DFT results

formula  space group  system  functional  remark  result
TlNa2CsCl4  P2/m  -  LDA  -  mean atomic volume 26.6 Å3/atom
TaNbC  P3m1  (11-20) surface, 7.8 Å film  GGA-PBEsol  -  average DOS within approximately ±0.2 eV of the Fermi level 0.628 states/eV per atom
Ca2AgAl4Si3  P-4m2  -  r²SCAN  -  R(450 nm) 58 %; R(550 nm) 52 %; R(633 nm) 56 %; R(650 nm) 57 %
PbRb2O3  Pnma  substitutional Cr impurity at the Pb site, in the growth environment that most promotes this defect  r2SCAN with HSE06 band edges  further charges may be stable  E_form (EF at midgap) 1.02 eV
TiCe3Tl3S8  R-3m  -  r2SCAN+rVV10  -  Ti–S nearest-neighbor distance 2.50 Å; Ce–S nearest-neighbor distance 2.81 Å; Tl–S nearest-neighbor distance 3.17 Å
HgGdKTe3  Cmcm  -  r2SCAN+rVV10  -  electron effective mass m* 0.29 mₑ
Sc4CSb2N  P-3m1  -  r²SCAN  -  principal EFG component Vzz at the C site 0.51 ×10²¹ V/m²; ηQ(C) 0.00; principal EFG component Vzz at the Sb site -31.0 ×10²¹ V/m²; ηQ(Sb) 0.00; magnitude of e²qQ/h at the Sb site 407 MHz; highest-frequency Sb NQR line 122 MHz
BeAl2S4  I-42m  -  r²SCAN  -  lattice contribution to the thermal conductivity at room temperature, maximized over direction (Boltzmann equation, r2SCAN functional) 28.38 W/(m·K)
ScAl3(111) [Pm-3m]/Ba3P2O8(0001) [R-3m] interface  -  -  r2SCAN+rVV10  -  minimum atom–atom distance between film and substrate 2.20 Å; interfacial dipole shift 3.38 eV
InHf6N  R-3  -  r²SCAN  -  bulk elastic modulus 131 GPa
PtCa3Ba  I4mm  -  r2SCAN+rVV10  -  DOS(EF) 0.42 per eV per atom
CuPdMgSr  R3m  -  r²SCAN  -  palladium 4d occupation number per atom 9.7; Pd 4d-band center vs. EF (occupied states) -2.98 eV; copper 3d occupation number per atom 9.9; Cu 3d-band center vs. EF (occupied states) -2.79 eV
HfO2  Pca21  Mg on Hf's site next to Ta on Hf's site  PBE0  the host may rearrange around Mg_Hf–Ta_Hf(+1); the host may rearrange around Mg_Hf(0)  binding energy Eb (positive if bound) for Mg_Hf[0] + Ta_Hf[1+] → (Mg_Hf–Ta_Hf)[1+] 0.67 eV
ZrLa2CaO6  R-3  -  r²SCAN  -  Fröhlich coupling constant α for holes 5.14; polaron binding energy Ep (holes) 313 meV; mean longitudinal optical phonon energy 57 meV
Sn5Se7  C2/m  -  PET-OMat-S (machine-learned potential)  -  E_f -0.38 eV per atom
Ga2RhMg3  Immm  +1% uniaxial strain parallel to [100]  GGA-PBEsol  -  minimum optical phonon frequency ω_min at the Γ point (imaginary modes negative) 76.78 cm-1